With r2SCAN, we obtain for NiAl3SiN5 [R3m] a D_calc of 3.70 g/cm^3, a ΔE vs. competing phases of 211 meV/atom, an atomization energy per atom of 5.47 eV atom⁻¹ and a density of states at the Fermi level of 0.15 per eV per atom.

Calculations on Ti3S4Se2 [P3m1, #156] with r2SCAN+rVV10 yield a D_calc of 3.924 g/cm^3, an average nearest-neighbour interatomic distance of 2.446 Å, a length of lattice vector a of 3.449 Å, a unit-cell parameter c of 17.65 Å and a mean distance d_avg of the 6 nearest atoms from the Ti site of 2.463 Å.